NaIn₃As₂Se₂ [No. 115], using the CuIn₃As₂Se₂ cell parameters
functional: PBEsol+D3(BJ)
harmonic average of the effective mass of holes over crystal directions: 0.190 m_e

TiSe2Br2 [C2/m]
functional: rVV10
harmonic average of the effective mass of holes over crystal directions: 1.801 m_e
Voigt–Reuss–Hill shear modulus: 14.03 GPa
modulus of elasticity (Hill average): 35.88 GPa
Poisson's ratio (Voigt–Reuss–Hill average): 0.279

scandium gold sulfide (ScAuS₂) [No. 160]
functional: r²SCAN
harmonic average of the effective mass of holes over crystal directions: 0.439 m_e

magnesium beryllium tin arsenide (MgBeSn₂As₄) [No. 82]
functional: GGA-PBEsol
harmonic average of the effective mass of holes over crystal directions: 0.120 m_e
Voigt–Reuss–Hill shear modulus: 29.21 GPa
modulus of elasticity (Hill average): 75.13 GPa
C11: 81.34 GPa
C12: 46.51 GPa

C₂H₆Zn [No. 14]
functional: r2SCAN+D3(BJ)
remark: doubtful
harmonic average of the effective mass of holes over crystal directions: 1.850 m_e

sodium tin trichloride [No. 6]
functional: SOGGA
harmonic average of the effective mass of holes over crystal directions: 1.442 m_e

Sc₃AsS₃ [No. 8]
functional: GGA-PBEsol
remark: doubtful
harmonic average of the effective mass of holes over crystal directions: 1.711 m_e

BeHgSiGeAs4 [P2], 2 + 2 superlattice
functional: r²SCAN
harmonic average of the effective mass of holes over crystal directions: 0.149 m_e